1. Al2VO4 (space group Imma), element: V: PBEsol+U+V average Hubbard interaction ⟨U⟩ by the linear-response (LR) method 6.23 eV, average metal–ligand intersite Hubbard V from linear response 0.79 eV, d-orbital contribution to the valence band maximum from PBEsol+U+V 74 %
2. tetragonal Ca2 Cl2 Cu1 O2 (space group I4/mmm, No. 139), element: Cu: PBEsol+U+V average Hubbard interaction ⟨U⟩ by the linear-response (LR) method 10.11 eV, average metal–ligand intersite Hubbard V from linear response 0.84 eV, d-orbital contribution to the valence band maximum from PBEsol+U+V 8 %
3. tetragonal Ge1 Mn3 S4 (space group I4/mmm, No. 139), element: Mn: PBEsol+U+V average Hubbard interaction ⟨U⟩ by the linear-response (LR) method 5.87 eV, average metal–ligand intersite Hubbard V from linear response 0.33 eV, d-orbital contribution to the valence band maximum from PBEsol+U+V 14 %
4. monoclinic Fe3 K1 O6 (space group C2/m, No. 12), element: Fe: PBEsol+U+V average Hubbard interaction ⟨U⟩ by the linear-response (LR) method 6.70 eV, average metal–ligand intersite Hubbard V from linear response 1.20 eV, d-orbital contribution to the valence band maximum from PBEsol+U+V 16 %